Q: What does vdW-DF-cx give for Ta3SeS8 (space group P21/m)?
A: The energy above the convex hull of competing phases is 22 meV atom⁻¹ and the N(EF) is 0.13 per eV per atom.

Task: estimate the r2SCAN result for ScHf3N5 (space group P-1).
Answer: energy above the convex hull of competing phases 1 meV atom⁻¹

Task: estimate the r2SCAN+rVV10 result for BeGaAlSbAsTe (space group P3m1).
Answer: energy above the convex hull of competing phases 61 meV atom⁻¹

Q: What does r2SCAN+U give for CrTi2V2O8 (space group P1)?
A: The energy above the convex hull of competing phases is 18 meV atom⁻¹.

Q: What does r2SCAN give for GdFeO3-type BiMnO3 (remark: with spin-orbit coupling)?
A: The energy above the convex hull of competing phases is 65 meV atom⁻¹.

Q: What does r2SCAN give for Fe2PdAg (space group P4/mmm)?
A: The energy above the convex hull of competing phases is -7 meV atom⁻¹ and the N(EF) is 0.38 per eV per atom.

Q: What does r2SCAN give for Y2Be2SiO7 (space group P21)?
A: The energy above the convex hull of competing phases is 34 meV atom⁻¹.